Calculated properties

hexagonal ZnMoN₂ (zinc molybdenum nitride) [P6₃/mmc] / r²SCAN with spin–orbit coupling (remark: The undoped crystal's own electrons and holes change the coefficient by 10 μV/K or more up to 10¹⁹ per cm³ at 600 K and up to 10¹⁹ at 900 K, and the second set's often at heavier doping and lower temperature too. Those values, of which some even have their sign reversed, hang on the gap, and on giving electrons and holes the same relaxation time. r2SCAN usually makes a gap too narrow. HSE06 gives these bands a gap of 0.98 eV) / intrinsic electrical conductivity in the a direction divided by the relaxation time at room temperature: 0.00029 ×10¹⁸ per Ω m s / intrinsic electrical conductivity in the a direction divided by the relaxation time at 600 K: 0.078 ×10¹⁸ per Ω m s / intrinsic electrical conductivity in the a direction divided by the relaxation time at 900 K: 0.64 ×10¹⁸ per Ω m s / intrinsic c-axis conductivity per unit relaxation time (σc/τ) at room temperature: 0.00033 ×10¹⁸ per Ω m s / intrinsic c-axis conductivity per unit relaxation time (σc/τ) at T = 600 K: 0.088 ×10¹⁸ per Ω m s / intrinsic c-axis conductivity per unit relaxation time (σc/τ) at T = 900 K: 0.73 ×10¹⁸ per Ω m s
hexagonal CaIn₂P₂ (calcium indium phosphide) [P6₃/mmc] / r²SCAN with spin–orbit coupling (remark: The undoped crystal's own electrons and holes change the coefficient by 10 μV/K or more up to 10¹⁸ per cm³ at 900 K, and the second set's often at heavier doping and lower temperature too. Those values hang on the gap, and on giving electrons and holes the same relaxation time. r2SCAN usually makes a gap too narrow) / intrinsic electrical conductivity in the a direction divided by the relaxation time at 600 K: 0.00084 ×10¹⁸ per Ω m s / intrinsic electrical conductivity in the a direction divided by the relaxation time at 900 K: 0.025 ×10¹⁸ per Ω m s / intrinsic c-axis conductivity per unit relaxation time (σc/τ) at T = 600 K: 0.0028 ×10¹⁸ per Ω m s / intrinsic c-axis conductivity per unit relaxation time (σc/τ) at T = 900 K: 0.074 ×10¹⁸ per Ω m s
hexagonal intermetallic CaAgBi [P6₃/mmc] / r²SCAN with spin–orbit coupling (remark: The undoped crystal's own electrons and holes change the coefficient by 10 μV/K or more up to 10²⁰ per cm³ at 300 K, up to 10²⁰ at 600 K and up to 10²⁰ at 900 K, and the second set's often at heavier doping and lower temperature too. Those values, of which some even have their sign reversed, hang on the overlap, and on giving electrons and holes the same relaxation time. r2SCAN can close a real gap. HSE06 gives these bands no gap) / intrinsic electrical conductivity in the a direction divided by the relaxation time at room temperature: 44 ×10¹⁸ per Ω m s / intrinsic electrical conductivity in the a direction divided by the relaxation time at 600 K: 47 ×10¹⁸ per Ω m s / intrinsic electrical conductivity in the a direction divided by the relaxation time at 900 K: 51 ×10¹⁸ per Ω m s / intrinsic c-axis conductivity per unit relaxation time (σc/τ) at room temperature: 12 ×10¹⁸ per Ω m s / intrinsic c-axis conductivity per unit relaxation time (σc/τ) at T = 600 K: 13 ×10¹⁸ per Ω m s / intrinsic c-axis conductivity per unit relaxation time (σc/τ) at T = 900 K: 14 ×10¹⁸ per Ω m s
WMoSe4 [P-6m2] / r²SCAN with spin–orbit coupling (remark: The undoped crystal's own electrons and holes change the coefficient by 10 μV/K or more up to 10¹⁸ per cm³ at 900 K, and the second set's often at heavier doping and lower temperature too. Those values hang on the gap, and on giving electrons and holes the same relaxation time. r2SCAN usually makes a gap too narrow. HSE06 gives these bands a gap of 1.30 eV) / intrinsic σ/τ at 600 K: 0.00066 ×10¹⁸ per Ω m s / intrinsic σ/τ at 900 K: 0.030 ×10¹⁸ per Ω m s
PbCdO3 [Pnma] / r²SCAN with spin–orbit coupling (remark: The undoped crystal's own electrons and holes change the coefficient by 10 μV/K or more up to 10¹⁹ per cm³ at 300 K, up to 10²⁰ at 600 K and up to 10²¹ at 900 K, and the second set's often at heavier doping and lower temperature too. Those values, of which some even have their sign reversed, hang on the gap, and on giving electrons and holes the same relaxation time. r2SCAN usually makes a gap too narrow) / intrinsic electrical conductivity in the a direction divided by the relaxation time at room temperature: 0.12 ×10¹⁸ per Ω m s / intrinsic electrical conductivity in the a direction divided by the relaxation time at 600 K: 1.6 ×10¹⁸ per Ω m s / intrinsic electrical conductivity in the a direction divided by the relaxation time at 900 K: 4.2 ×10¹⁸ per Ω m s / intrinsic σ/τ along b at 600 K: 2.2 ×10¹⁸ per Ω m s / intrinsic σ/τ along b at 900 K: 5.5 ×10¹⁸ per Ω m s
orthorhombic ordered W₀.₅Mo₀.₅Te₂ [Cmm2] / HSE06 with spin–orbit coupling / intrinsic electrical conductivity in the a direction divided by the relaxation time at 600 K: 0.00028 ×10¹⁸ per Ω m s / intrinsic electrical conductivity in the a direction divided by the relaxation time at 900 K: 0.017 ×10¹⁸ per Ω m s / intrinsic σ/τ along b at 600 K: 0.00012 ×10¹⁸ per Ω m s / intrinsic σ/τ along b at 900 K: 0.0075 ×10¹⁸ per Ω m s / intrinsic c-axis conductivity per unit relaxation time (σc/τ) at T = 600 K: 0.00034 ×10¹⁸ per Ω m s / intrinsic c-axis conductivity per unit relaxation time (σc/τ) at T = 900 K: 0.021 ×10¹⁸ per Ω m s
cubic InN (indium nitride) [F4̄3m] / r²SCAN with spin–orbit coupling (remark: The undoped crystal's own electrons and holes change the coefficient by 10 μV/K or more up to 10²⁰ per cm³ at 300 K, up to 10²⁰ at 600 K and up to 10²⁰ at 900 K, and the second set's often at heavier doping and lower temperature too. Those values, of which some even have their sign reversed, hang on the gap, and on giving electrons and holes the same relaxation time. r2SCAN can close a real gap. HSE06 gives these bands a gap of 0.48 eV) / intrinsic σ/τ at room temperature: 0.72 ×10¹⁸ per Ω m s / intrinsic σ/τ at 600 K: 2.0 ×10¹⁸ per Ω m s / intrinsic σ/τ at 900 K: 3.7 ×10¹⁸ per Ω m s
alpha-B [R3̄m] / r²SCAN with spin–orbit coupling / intrinsic σ/τ at 900 K: 0.00075 ×10¹⁸ per Ω m s
monoclinic CuZnGaSe₃ (copper zinc gallium selenide) [Cm] / r²SCAN with spin–orbit coupling (remark: The undoped crystal's own electrons and holes change the coefficient by 10 μV/K or more up to 10¹⁸ per cm³ at 600 K and up to 10¹⁹ at 900 K, and the second set's often at heavier doping and lower temperature too. Those values, of which some even have their sign reversed, hang on the gap, and on giving electrons and holes the same relaxation time. r2SCAN usually makes a gap too narrow. HSE06 gives these bands a gap of 1.17 eV) / intrinsic σ/τ at room temperature: 0.00056 ×10¹⁸ per Ω m s / intrinsic σ/τ at 600 K: 0.086 ×10¹⁸ per Ω m s / intrinsic σ/τ at 900 K: 0.53 ×10¹⁸ per Ω m s
K2Sn2O3 [I213] / HSE06 with spin–orbit coupling / intrinsic σ/τ at 900 K: 8.8e-05 ×10¹⁸ per Ω m s
tetragonal AgCu₂VSe₄ (silver copper vanadium selenide) [P4̄2m] / r²SCAN with spin–orbit coupling (remark: The undoped crystal's own electrons and holes change the coefficient by 10 μV/K or more up to 10¹⁹ per cm³ at 900 K, and the second set's often at heavier doping and lower temperature too. Those values hang on the gap, and on giving electrons and holes the same relaxation time. r2SCAN usually makes a gap too narrow. HSE06 gives these bands a gap of 1.59 eV) / intrinsic electrical conductivity in the a direction divided by the relaxation time at 600 K: 0.0028 ×10¹⁸ per Ω m s / intrinsic electrical conductivity in the a direction divided by the relaxation time at 900 K: 0.085 ×10¹⁸ per Ω m s / intrinsic c-axis conductivity per unit relaxation time (σc/τ) at T = 600 K: 0.0044 ×10¹⁸ per Ω m s / intrinsic c-axis conductivity per unit relaxation time (σc/τ) at T = 900 K: 0.12 ×10¹⁸ per Ω m s
LuAuSi [P-6m2] / r²SCAN with spin–orbit coupling (remark: The undoped crystal's own electrons and holes change the coefficient by 10 μV/K or more up to 10²⁰ per cm³ at 300 K, up to 10²⁰ at 600 K and up to 10²¹ at 900 K, and the second set's often at heavier doping and lower temperature too. Those values, of which some even have their sign reversed, hang on the overlap, and on giving electrons and holes the same relaxation time. r2SCAN can close a real gap. HSE06 gives these bands no gap) / intrinsic electrical conductivity in the a direction divided by the relaxation time at room temperature: 98 ×10¹⁸ per Ω m s / intrinsic electrical conductivity in the a direction divided by the relaxation time at 600 K: 100 ×10¹⁸ per Ω m s / intrinsic electrical conductivity in the a direction divided by the relaxation time at 900 K: 100 ×10¹⁸ per Ω m s / intrinsic c-axis conductivity per unit relaxation time (σc/τ) at room temperature: 58 ×10¹⁸ per Ω m s / intrinsic c-axis conductivity per unit relaxation time (σc/τ) at T = 600 K: 59 ×10¹⁸ per Ω m s / intrinsic c-axis conductivity per unit relaxation time (σc/τ) at T = 900 K: 61 ×10¹⁸ per Ω m s
monoclinic BaIn₂As₂ (barium indium arsenide) [P2/m] / r²SCAN with spin–orbit coupling (remark: The undoped crystal's own electrons and holes change the coefficient by 10 μV/K or more up to 10¹⁸ per cm³ at 600 K and up to 10¹⁹ at 900 K, and the second set's often at heavier doping and lower temperature too. Those values hang on the gap, and on giving electrons and holes the same relaxation time. r2SCAN usually makes a gap too narrow. HSE06 gives these bands a gap of 0.67 eV) / undoped σ/τ along the least conducting axis at room temperature: 3.1e-05 ×10¹⁸ per Ω m s / undoped σ/τ along the least conducting axis at 600 K: 0.0092 ×10¹⁸ per Ω m s / undoped σ/τ along the least conducting axis at 900 K: 0.077 ×10¹⁸ per Ω m s
orthorhombic OSiSr₃ [Imma] / HSE06 with spin–orbit coupling / intrinsic σ/τ at room temperature: 1.4e-05 ×10¹⁸ per Ω m s / intrinsic σ/τ at 600 K: 0.014 ×10¹⁸ per Ω m s / intrinsic σ/τ at 900 K: 0.18 ×10¹⁸ per Ω m s
orthorhombic Bi₃InO₇ (bismuth indium oxide) [C222₁] / HSE06 with spin–orbit coupling / intrinsic σ/τ at room temperature: 0.0042 ×10¹⁸ per Ω m s / intrinsic σ/τ at 600 K: 0.48 ×10¹⁸ per Ω m s / intrinsic σ/τ at 900 K: 2.5 ×10¹⁸ per Ω m s
anti-K2NiF4-type Bi₂Ca₄O / r²SCAN with spin–orbit coupling (remark: The undoped crystal's own electrons and holes change the coefficient by 10 μV/K or more up to 10¹⁸ per cm³ at 900 K, and the second set's often at heavier doping and lower temperature too. Those values hang on the gap, and on giving electrons and holes the same relaxation time. r2SCAN usually makes a gap too narrow. HSE06 gives these bands a gap of 0.87 eV) / intrinsic electrical conductivity in the a direction divided by the relaxation time at room temperature: 4e-06 ×10¹⁸ per Ω m s / intrinsic electrical conductivity in the a direction divided by the relaxation time at 600 K: 0.0066 ×10¹⁸ per Ω m s / intrinsic electrical conductivity in the a direction divided by the relaxation time at 900 K: 0.10 ×10¹⁸ per Ω m s / intrinsic c-axis conductivity per unit relaxation time (σc/τ) at room temperature: 1.3e-06 ×10¹⁸ per Ω m s / intrinsic c-axis conductivity per unit relaxation time (σc/τ) at T = 600 K: 0.0026 ×10¹⁸ per Ω m s / intrinsic c-axis conductivity per unit relaxation time (σc/τ) at T = 900 K: 0.042 ×10¹⁸ per Ω m s
I-Cu₂Se₄W / r²SCAN with spin–orbit coupling (remark: The undoped crystal's own electrons and holes change the coefficient by 10 μV/K or more up to 10¹⁸ per cm³ at 900 K, and the second set's often at heavier doping and lower temperature too. Those values hang on the gap, and on giving electrons and holes the same relaxation time. r2SCAN usually makes a gap too narrow. HSE06 gives these bands a gap of 1.89 eV) / intrinsic σ/τ at 900 K: 0.0035 ×10¹⁸ per Ω m s
TmP5 [P21/m] / r²SCAN with spin–orbit coupling (remark: The undoped crystal's own electrons and holes change the coefficient by 10 μV/K or more up to 10¹⁹ per cm³ at 600 K and up to 10²⁰ at 900 K, and the second set's often at heavier doping and lower temperature too. Those values, of which some even have their sign reversed, hang on the gap, and on giving electrons and holes the same relaxation time. r2SCAN usually makes a gap too narrow. In the DFT code and without spin-orbit coupling, HSE06 gives these bands a gap of 0.69 eV) / intrinsic σ/τ at room temperature: 0.0027 ×10¹⁸ per Ω m s / intrinsic σ/τ at 600 K: 0.17 ×10¹⁸ per Ω m s / intrinsic σ/τ at 900 K: 0.90 ×10¹⁸ per Ω m s
CaRu2As2 [I4/mmm] / HSE06 with spin–orbit coupling / intrinsic electrical conductivity in the a direction divided by the relaxation time at room temperature: 290 ×10¹⁸ per Ω m s / intrinsic electrical conductivity in the a direction divided by the relaxation time at 600 K: 290 ×10¹⁸ per Ω m s / intrinsic electrical conductivity in the a direction divided by the relaxation time at 900 K: 290 ×10¹⁸ per Ω m s / intrinsic c-axis conductivity per unit relaxation time (σc/τ) at room temperature: 500 ×10¹⁸ per Ω m s / intrinsic c-axis conductivity per unit relaxation time (σc/τ) at T = 600 K: 500 ×10¹⁸ per Ω m s / intrinsic c-axis conductivity per unit relaxation time (σc/τ) at T = 900 K: 500 ×10¹⁸ per Ω m s
ullmannite-type IrSbSe [P213] / HSE06 with spin–orbit coupling / intrinsic σ/τ at 900 K: 0.00029 ×10¹⁸ per Ω m s
tetragonal Zr₃Pd₄Bi₂Sb₂ (zirconium palladium bismuth antimonide) [I4̄2m] / HSE06 with spin–orbit coupling / intrinsic electrical conductivity in the a direction divided by the relaxation time at 600 K: 0.0028 ×10¹⁸ per Ω m s / intrinsic electrical conductivity in the a direction divided by the relaxation time at 900 K: 0.079 ×10¹⁸ per Ω m s / intrinsic c-axis conductivity per unit relaxation time (σc/τ) at T = 600 K: 0.0038 ×10¹⁸ per Ω m s / intrinsic c-axis conductivity per unit relaxation time (σc/τ) at T = 900 K: 0.10 ×10¹⁸ per Ω m s
orthorhombic GeIrP [Pmn2₁] / r²SCAN with spin–orbit coupling (remark: The undoped crystal's own electrons and holes change the coefficient by 10 μV/K or more up to 10¹⁸ per cm³ at 300 K, up to 10¹⁹ at 600 K and up to 10²⁰ at 900 K, and the second set's often at heavier doping and lower temperature too. Those values hang on the gap, and on giving electrons and holes the same relaxation time. r2SCAN usually makes a gap too narrow. HSE06 gives these bands a gap of 0.45 eV) / intrinsic c-axis conductivity per unit relaxation time (σc/τ) at room temperature: 0.12 ×10¹⁸ per Ω m s / intrinsic c-axis conductivity per unit relaxation time (σc/τ) at T = 600 K: 1.5 ×10¹⁸ per Ω m s / intrinsic c-axis conductivity per unit relaxation time (σc/τ) at T = 900 K: 5.2 ×10¹⁸ per Ω m s
monoclinic LaCuMgSe₃ (lanthanum copper magnesium selenide) [P2₁/m] / r²SCAN with spin–orbit coupling (remark: The undoped crystal's own electrons and holes change the coefficient by 10 μV/K or more up to 10¹⁸ per cm³ at 900 K, and the second set's often at heavier doping and lower temperature too. Those values hang on the gap, and on giving electrons and holes the same relaxation time. r2SCAN usually makes a gap too narrow. HSE06 gives these bands a gap of 1.49 eV) / conductivity-to-relaxation-time ratio (undoped, most conductive direction, 600 K): 0.00067 ×10¹⁸ per Ω m s / conductivity-to-relaxation-time ratio (undoped, most conductive direction, 900 K): 0.027 ×10¹⁸ per Ω m s / intrinsic conductivity per relaxation time σ/τ at 600 K along the second most conductive axis: 0.00051 ×10¹⁸ per Ω m s / intrinsic conductivity per relaxation time σ/τ at 900 K along the second most conductive axis: 0.021 ×10¹⁸ per Ω m s / undoped σ/τ along the least conducting axis at 600 K: 0.00014 ×10¹⁸ per Ω m s / undoped σ/τ along the least conducting axis at 900 K: 0.0055 ×10¹⁸ per Ω m s
tetragonal HoIrSi₃ (holmium iridium silicide) [I4mm] / hybrid DFT (HSE06) / intrinsic electrical conductivity in the a direction divided by the relaxation time at room temperature: 410 ×10¹⁸ per Ω m s / intrinsic electrical conductivity in the a direction divided by the relaxation time at 600 K: 410 ×10¹⁸ per Ω m s / intrinsic electrical conductivity in the a direction divided by the relaxation time at 900 K: 410 ×10¹⁸ per Ω m s / intrinsic c-axis conductivity per unit relaxation time (σc/τ) at room temperature: 420 ×10¹⁸ per Ω m s / intrinsic c-axis conductivity per unit relaxation time (σc/τ) at T = 600 K: 410 ×10¹⁸ per Ω m s / intrinsic c-axis conductivity per unit relaxation time (σc/τ) at T = 900 K: 410 ×10¹⁸ per Ω m s
chalcopyrite CdGeP₂ [I4̄2d] / r²SCAN with spin–orbit coupling / intrinsic electrical conductivity in the a direction divided by the relaxation time at 900 K: 0.0018 ×10¹⁸ per Ω m s / intrinsic c-axis conductivity per unit relaxation time (σc/τ) at T = 900 K: 0.0020 ×10¹⁸ per Ω m s
tetragonal AsCu₃O₄ [I4̄2m] / r²SCAN with spin–orbit coupling (remark: The undoped crystal's own electrons and holes change the coefficient by 10 μV/K or more up to 10²¹ per cm³ at 300 K, up to 10²¹ at 600 K and up to 10²¹ at 900 K, and the second set's often at heavier doping and lower temperature too. Those values, of which some even have their sign reversed, hang on the overlap, and on giving electrons and holes the same relaxation time. r2SCAN can close a real gap. HSE06 gives these bands a gap of 0.39 eV) / intrinsic electrical conductivity in the a direction divided by the relaxation time at room temperature: 19 ×10¹⁸ per Ω m s / intrinsic electrical conductivity in the a direction divided by the relaxation time at 600 K: 28 ×10¹⁸ per Ω m s / intrinsic electrical conductivity in the a direction divided by the relaxation time at 900 K: 38 ×10¹⁸ per Ω m s / intrinsic c-axis conductivity per unit relaxation time (σc/τ) at room temperature: 16 ×10¹⁸ per Ω m s / intrinsic c-axis conductivity per unit relaxation time (σc/τ) at T = 600 K: 24 ×10¹⁸ per Ω m s / intrinsic c-axis conductivity per unit relaxation time (σc/τ) at T = 900 K: 34 ×10¹⁸ per Ω m s
monoclinic Ba₂PSbSn [P2₁/m] / r²SCAN with spin–orbit coupling (remark: The undoped crystal's own electrons and holes change the coefficient by 10 μV/K or more up to 10¹⁹ per cm³ at 300 K, up to 10²⁰ at 600 K and up to 10²⁰ at 900 K, and the second set's often at heavier doping and lower temperature too. Those values, of which some even have their sign reversed, hang on the gap, and on giving electrons and holes the same relaxation time. r2SCAN usually makes a gap too narrow. HSE06 gives these bands a gap of 0.23 eV) / conductivity-to-relaxation-time ratio (undoped, most conductive direction, 300 K): 0.69 ×10¹⁸ per Ω m s / conductivity-to-relaxation-time ratio (undoped, most conductive direction, 600 K): 3.8 ×10¹⁸ per Ω m s / conductivity-to-relaxation-time ratio (undoped, most conductive direction, 900 K): 8.4 ×10¹⁸ per Ω m s / intrinsic conductivity per relaxation time σ/τ at room temperature along the second most conductive axis: 0.26 ×10¹⁸ per Ω m s / intrinsic conductivity per relaxation time σ/τ at 600 K along the second most conductive axis: 1.4 ×10¹⁸ per Ω m s / intrinsic conductivity per relaxation time σ/τ at 900 K along the second most conductive axis: 2.9 ×10¹⁸ per Ω m s
rhombohedral Bi₂GeSe₄ [R3m] / HSE06 with spin–orbit coupling / intrinsic σ/τ at room temperature: 1.3 ×10¹⁸ per Ω m s / intrinsic σ/τ at 600 K: 3.8 ×10¹⁸ per Ω m s / intrinsic σ/τ at 900 K: 6.6 ×10¹⁸ per Ω m s
hexagonal BBa₃O₃P [P6₃/mmc] / r²SCAN with spin–orbit coupling / intrinsic electrical conductivity in the a direction divided by the relaxation time at 900 K: 0.00012 ×10¹⁸ per Ω m s / intrinsic c-axis conductivity per unit relaxation time (σc/τ) at T = 900 K: 0.00072 ×10¹⁸ per Ω m s
hexagonal NiPdSi (nickel palladium silicide) [P6̄2m] / r²SCAN with spin–orbit coupling (remark: The undoped crystal's own electrons and holes change the coefficient by 10 μV/K or more up to 10²¹ per cm³ at 300 K, up to 10²¹ at 600 K and up to 10²¹ at 900 K, and the second set's often at heavier doping and lower temperature too. Those values hang on the overlap, and on giving electrons and holes the same relaxation time) / intrinsic electrical conductivity in the a direction divided by the relaxation time at room temperature: 260 ×10¹⁸ per Ω m s / intrinsic electrical conductivity in the a direction divided by the relaxation time at 600 K: 260 ×10¹⁸ per Ω m s / intrinsic electrical conductivity in the a direction divided by the relaxation time at 900 K: 270 ×10¹⁸ per Ω m s / intrinsic c-axis conductivity per unit relaxation time (σc/τ) at room temperature: 320 ×10¹⁸ per Ω m s / intrinsic c-axis conductivity per unit relaxation time (σc/τ) at T = 600 K: 310 ×10¹⁸ per Ω m s / intrinsic c-axis conductivity per unit relaxation time (σc/τ) at T = 900 K: 300 ×10¹⁸ per Ω m s
Sr2Ca2As2O [I4/mmm] / HSE06 with spin–orbit coupling / intrinsic σ/τ at 900 K: 0.00019 ×10¹⁸ per Ω m s
monoclinic AgAs₃Ge₂ [Cc] / r²SCAN with spin–orbit coupling (remark: The undoped crystal's own electrons and holes change the coefficient by 10 μV/K or more up to 10²⁰ per cm³ at 300 K, up to 10²⁰ at 600 K and up to 10²¹ at 900 K, and the second set's often at heavier doping and lower temperature too. Those values, of which some even have their sign reversed, hang on the overlap, and on giving electrons and holes the same relaxation time. r2SCAN can close a real gap. HSE06 gives these bands no gap) / conductivity-to-relaxation-time ratio (undoped, most conductive direction, 300 K): 36 ×10¹⁸ per Ω m s / conductivity-to-relaxation-time ratio (undoped, most conductive direction, 600 K): 39 ×10¹⁸ per Ω m s / conductivity-to-relaxation-time ratio (undoped, most conductive direction, 900 K): 47 ×10¹⁸ per Ω m s / intrinsic conductivity per relaxation time σ/τ at room temperature along the second most conductive axis: 14 ×10¹⁸ per Ω m s / intrinsic conductivity per relaxation time σ/τ at 600 K along the second most conductive axis: 17 ×10¹⁸ per Ω m s / intrinsic conductivity per relaxation time σ/τ at 900 K along the second most conductive axis: 20 ×10¹⁸ per Ω m s